Formula	Symmetry	Method	Result
Ca1 Rh2 Y1	#123	r2SCAN	volume of the unit cell (Z = 1) 78.40 Å³
Cu2 Si2 U1	#129	PBEsol	unit cell volume 152.0 Å³; number of atoms in the cell 10
Ba1 Cu1 Si2	#59	r2SCAN	conventional cell volume 174.4 Å³; number of atoms in the cell 8
Nb1 S2 Se2 W1	#156	PBE+D3(BJ)	cell volume (6 atoms) 115.3 Å³